Calculated properties

- Ge3SiC4 in Pm, Sn substituting for Si, 1 in 4: DFT (PBEsol) electronic density of states near the Fermi level (within about 0.4 eV) 0.238 states/eV per atom
- Ti4P3 in I-43d, No. 220: SCAN electronic density of states near the Fermi level (within about 0.4 eV) 0.657 states/eV per atom
- MoW3NiSi7 in Pmm2, No. 25: DFT (PBEsol) electronic density of states near the Fermi level (within about 0.4 eV) 0.530 states/eV per atom
- Hf6CoP2 in P31m, No. 157, molybdenum replacing hafnium (Mo_Hf) (14-fold site), 1 out of 18: DFT (r2SCAN) electronic density of states near the Fermi level (within about 0.4 eV) 0.628 states/eV per atom
- Mg3RhPd2Ga3 in P-62m, neutral Rh-on-Ga antisite, 27-atom cell: hybrid DFT (HSE06) electronic density of states near the Fermi level (within about 0.4 eV) 0.337 states/eV per atom
- Mg3AgCu2 in P4/mmm, No. 123, neutral copper-site vacancy (V_Cu), calculated in a cell of 24 atoms: r2SCAN+SOC electronic density of states near the Fermi level (within about 0.4 eV) 0.309 states/eV per atom
- TiS in P-6m2, N substituting for S, 1 in 18: r2SCAN+rVV10 electronic density of states near the Fermi level (within about 0.4 eV) 0.355 states/eV per atom
- Mg6CuGa2 in P-62m, neutral Mg vacancy (13-fold site), 27-atom cell: DFT (PBEsol) electronic density of states near the Fermi level (within about 0.4 eV) 0.357 states/eV per atom
- α-Cr, substitutional lutetium impurity (Lu_Cr), 1 out of 32: r2SCAN+SOC electronic density of states near the Fermi level (within about 0.4 eV) 0.642 states/eV per atom
- Nb4Cr2IrRh in P4/mmm, 2 + 2 superlattice: r2SCAN-L electronic density of states near the Fermi level (within about 0.4 eV) 0.791 states/eV per atom
- Hf4NiPd7Al4 in P-43m, No. 215: r2SCAN+rVV10 electronic density of states near the Fermi level (within about 0.4 eV) 0.532 states/eV per atom
- Cu2GeS3 in Imm2, No. 44: DFT (LDA) electronic density of states near the Fermi level (within about 0.4 eV) 0.138 states/eV per atom
- MoWCoNi2Si4 in C2, No. 5: rev-vdW-DF2 electronic density of states near the Fermi level (within about 0.4 eV) 0.509 states/eV per atom
- TaRh2Ni in Amm2, No. 38: WC (remark: doubtful: the average over energy may be far from the value at the Fermi level itself, and can even change the other way) electronic density of states near the Fermi level (within about 0.4 eV) 0.713 states/eV per atom
- Ru4Rh3 in P63/m, No. 176: MS-PBEl electronic density of states near the Fermi level (within about 0.4 eV) 1.009 states/eV per atom
- C15 NbCr2 in Fd-3m, Sn substituting for Nb, 1 in 8: BEEF-vdW electronic density of states near the Fermi level (within about 0.4 eV) 1.013 states/eV per atom
- Pt7Ge in Fm-3m, No. 225, neutral antisite platinum on the germanium sublattice (Pt_Ge), calculated in a cell of 32 atoms: r2SCAN+SOC electronic density of states near the Fermi level (within about 0.4 eV) 1.045 states/eV per atom
- inverse Heusler Mn2CoGe in F-43m, No. 216, zinc replacing manganese (Zn_Mn) (next to 4 Ge and 4 Mn), 1 out of 16: DFT (PBEsol) (remark: doubtful) electronic density of states near the Fermi level (within about 0.4 eV) 0.718 states/eV per atom, spin polarization near the Fermi level 61.78 %, cell spin magnetic moment 25 Bohr magnetons, largest local magnetic moment (spin contribution) 2.766 Bohr magnetons
- LaCu4P3 in P4/mmm, No. 123, arsenic replacing phosphorus (As_P) (4-fold site), 1 out of 12: WC electronic density of states near the Fermi level (within about 0.4 eV) 0.348 states/eV per atom
- Y3Ag2Al in P-3m1, neutral Ag vacancy, 36-atom cell: MS-B86bl electronic density of states near the Fermi level (within about 0.4 eV) 0.741 states/eV per atom
- PdPtNi2Ge2 in P4mm, 1 + 1 superlattice: DFT (PBEsol) electronic density of states near the Fermi level (within about 0.4 eV) 0.239 states/eV per atom
- GeSiC3 in Imm2, No. 44: DFT (PBEsol) electronic density of states near the Fermi level (within about 0.4 eV) 0.105 states/eV per atom
- Ta2NbTiS8 in Pmm2, No. 25: rVV10 electronic density of states near the Fermi level (within about 0.4 eV) 0.581 states/eV per atom, spin polarization near the Fermi level 10.48 %, shear modulus (VRH average) 23.07 GPa, Hill-averaged Young's modulus 60.08 GPa, largest local magnetic moment (spin contribution) 0.312 Bohr magnetons, Hill-averaged Poisson ratio 0.302
- Ta2PtAl3 in P63/mmc, No. 194: WC electronic density of states near the Fermi level (within about 0.4 eV) 0.386 states/eV per atom